{"compound": "matlockite-type PmOCl", "method": "r2SCAN meta-GGA", "mean Bader basin volume (Pm) [Å³]": 16.5, "mean Bader basin volume (O) [Å³]": 12.5, "mean Bader basin volume (Cl) [Å³]": 25.6}
{"compound": "Ba2TaAs3", "space_group": "Cmcm", "method": "r2SCAN+rVV10", "mean Bader basin volume (Ba) [Å³]": 28.1, "mean Bader basin volume (Ta) [Å³]": 17.2, "mean Bader basin volume (As) [Å³]": 32.0}
{"compound": "Ba-Au-Zn compound Ba5Au2Zn5", "space_group": "C2/m", "method": "r2SCAN meta-GGA", "mean Bader basin volume (Ba) [Å³]": 31.5, "mean Bader basin volume (Au) [Å³]": 32.9, "mean Bader basin volume (Zn) [Å³]": 32.8}
{"compound": "Fe-Ir compound Fe5Ir", "space_group": "P4/mmm", "method": "r2SCAN meta-GGA", "mean Bader basin volume (Fe) [Å³]": 11.3, "mean Bader basin volume (Ir) [Å³]": 17.6}
{"compound": "Y-Sc compound Y3Sc", "space_group": "Cmcm", "method": "r2SCAN meta-GGA", "mean Bader basin volume (Y) [Å³]": 30.4, "mean Bader basin volume (Sc) [Å³]": 32.9}
{"compound": "Cs2Zn5(HPO4)6·4H2O", "space_group": "P-1", "method": "r2SCAN+rVV10", "mean Bader basin volume (Cs) [Å³]": 36.6, "mean Bader basin volume (Zn) [Å³]": 10.3, "mean Bader basin volume (H) [Å³]": 1.7, "mean Bader basin volume (P) [Å³]": 2.8, "mean Bader basin volume (O) [Å³]": 16.8}
{"compound": "Ag2AuZn", "space_group": "P4/mmm", "method": "r2SCAN meta-GGA", "mean Bader basin volume (Ag) [Å³]": 16.5, "mean Bader basin volume (Au) [Å³]": 20.3, "mean Bader basin volume (Zn) [Å³]": 12.9}
{"compound": "V-Cr-Mn compound VCr14Mn", "space_group": "Cmmm", "method": "r2SCAN meta-GGA", "mean Bader basin volume (V) [Å³]": 11.5, "mean Bader basin volume (Cr) [Å³]": 13.1, "mean Bader basin volume (Mn) [Å³]": 14.0}
{"compound": "V-Ga-Sn compound V5GaSn2", "space_group": "I4/mcm", "method": "r2SCAN meta-GGA", "mean Bader basin volume (V) [Å³]": 13.1, "mean Bader basin volume (Ga) [Å³]": 17.8, "mean Bader basin volume (Sn) [Å³]": 24.2}
{"compound": "Cs2PtC2O6", "space_group": "C2/m", "method": "r2SCAN meta-GGA", "mean Bader basin volume (Cs) [Å³]": 36.2, "mean Bader basin volume (Pt) [Å³]": 22.7, "mean Bader basin volume (C) [Å³]": 3.3, "mean Bader basin volume (O) [Å³]": 15.2}
{"compound": "Hf3Rh2Si3", "space_group": "Cmcm", "method": "r2SCAN meta-GGA", "mean Bader basin volume (Hf) [Å³]": 14.3, "mean Bader basin volume (Rh) [Å³]": 18.9, "mean Bader basin volume (Si) [Å³]": 16.1}
{"compound": "Sc3O3N", "space_group": "P21/m", "method": "r2SCAN meta-GGA", "mean Bader basin volume (Sc) [Å³]": 8.6, "mean Bader basin volume (O) [Å³]": 13.6, "mean Bader basin volume (N) [Å³]": 13.9}
{"compound": "SnV4C2Sb", "space_group": "P-6m2", "method": "r2SCAN meta-GGA", "mean Bader basin volume (V) [Å³]": 9.6, "mean Bader basin volume (Sn) [Å³]": 23.5, "mean Bader basin volume (C) [Å³]": 11.7, "mean Bader basin volume (Sb) [Å³]": 23.3}
{"compound": "Ti-Nb-Fe-Co compound TiNbFeCo", "space_group": "F-43m", "method": "r2SCAN meta-GGA", "mean Bader basin volume (Ti) [Å³]": 9.9, "mean Bader basin volume (Nb) [Å³]": 14.7, "mean Bader basin volume (Fe) [Å³]": 15.7, "mean Bader basin volume (Co) [Å³]": 15.4}
{"compound": "C14H18Cl2N2Pd", "space_group": "P-1", "method": "r2SCAN+rVV10", "mean Bader basin volume (N) [Å³]": 11.3, "mean Bader basin volume (H) [Å³]": 6.4, "mean Bader basin volume (Pd) [Å³]": 16.4, "mean Bader basin volume (C) [Å³]": 9.6, "mean Bader basin volume (Cl) [Å³]": 33.3}
{"compound": "gold vanadium telluride (AuVTe4)", "space_group": "P2/m", "method": "r2SCAN+rVV10", "mean Bader basin volume (Au) [Å³]": 23.7, "mean Bader basin volume (V) [Å³]": 12.3, "mean Bader basin volume (Te) [Å³]": 32.7}
{"compound": "Ca-In-Ga compound Ca6In5Ga", "space_group": "Cmmm", "method": "r2SCAN meta-GGA", "mean Bader basin volume (Ca) [Å³]": 15.5, "mean Bader basin volume (In) [Å³]": 40.3, "mean Bader basin volume (Ga) [Å³]": 36.9}
{"compound": "CuGa3", "space_group": "Immm", "method": "r2SCAN meta-GGA", "mean Bader basin volume (Cu) [Å³]": 14.5, "mean Bader basin volume (Ga) [Å³]": 17.4}
{"compound": "LaRhSi2", "space_group": "Cmcm", "method": "r2SCAN meta-GGA", "mean Bader basin volume (La) [Å³]": 21.1, "mean Bader basin volume (Rh) [Å³]": 20.7, "mean Bader basin volume (Si) [Å³]": 17.7}
{"compound": "Na-Au-Ga compound NaAuGa3", "space_group": "I4mm", "method": "r2SCAN meta-GGA", "mean Bader basin volume (Na) [Å³]": 9.5, "mean Bader basin volume (Au) [Å³]": 29.6, "mean Bader basin volume (Ga) [Å³]": 19.9}
{"compound": "Hf-Co-Al compound Hf11Co4Al9", "space_group": "Cmmm", "method": "r2SCAN meta-GGA", "mean Bader basin volume (Hf) [Å³]": 16.3, "mean Bader basin volume (Co) [Å³]": 19.0, "mean Bader basin volume (Al) [Å³]": 18.1}
{"compound": "calcium titanium antimonide (CaTiSb)", "space_group": "P4/nmm", "method": "r2SCAN meta-GGA", "mean Bader basin volume (Ca) [Å³]": 15.1, "mean Bader basin volume (Ti) [Å³]": 16.6, "mean Bader basin volume (Sb) [Å³]": 42.9}
{"compound": "barium tungsten oxide (Ba3WO6)", "space_group": "P1", "method": "r2SCAN meta-GGA", "mean Bader basin volume (Ba) [Å³]": 22.9, "mean Bader basin volume (W) [Å³]": 8.7, "mean Bader basin volume (O) [Å³]": 14.2}
{"compound": "kappa-phase W4Hf9S", "method": "r2SCAN meta-GGA", "mean Bader basin volume (Hf) [Å³]": 18.3, "mean Bader basin volume (W) [Å³]": 23.1, "mean Bader basin volume (S) [Å³]": 21.9}